DFT results

Ga3P2Sb (P3m1)
functional: PET-OMat-S (machine-learned potential)
unit cell volume (6 atoms): 142.5 Å³

Rh2NiCuAl4 (Amm2)
functional: PBEsol
cell volume V: 204.6 Å³
number of atoms in the cell: 16
volume per atom: 12.79 Å³